YB (#166)
functional: DFT-r2SCAN
phonon-limited resistivity at 300 K along the best direction: 37.78 μΩ cm

HfScN₂ (#123)
functional: DFT-PBEsol
phonon-limited resistivity at 300 K along the best direction: 8.72 μΩ cm
ratio of the highest to the lowest resistivity by direction: 1.05
phonon-limited resistivity at 77 K by Ziman's formula: 0.64 μΩ cm
rise of the phonon-limited resistivity with temperature at 300 K: 0.480 % per K
Drude lifetime of the electrons at 300 K: 11.4 fs
plasma energy in PBEsol: 6.89 eV

Sc3MgO (Pm-3m)
functional: DFT-PBEsol
phonon-limited resistivity at 300 K along the best direction: 24.22 μΩ cm
ratio of the highest to the lowest resistivity by direction: 1.00
phonon-limited resistivity at 77 K by Ziman's formula: 2.18 μΩ cm
rise of the phonon-limited resistivity with temperature at 300 K: 0.402 % per K
Drude lifetime of the electrons at 300 K: 24.8 fs
plasma energy in PBEsol: 2.86 eV

Zn₈Pd₇ (#71), spin-orbit: if heavy
functional: DFT-r2SCAN
phonon-limited resistivity at 300 K along the best direction: 4.08 μΩ cm
ratio of the highest to the lowest resistivity by direction: 2.11
phonon-limited resistivity at 77 K by Ziman's formula in r2SCAN, with any correction for spin-orbit coupling: 1.10 μΩ cm
rise of the phonon-limited resistivity with temperature at 300 K in r2SCAN, with any correction for spin-orbit coupling: 0.351 % per K
Drude lifetime of the electrons at 300 K in r2SCAN, with any correction for spin-orbit coupling: 18.8 fs
plasma energy in r2SCAN, with any correction for spin-orbit coupling: 6.63 eV

ZnSc₃C (#74)
functional: DFT-r2SCAN
phonon-limited resistivity at 300 K along the best direction: 137.63 μΩ cm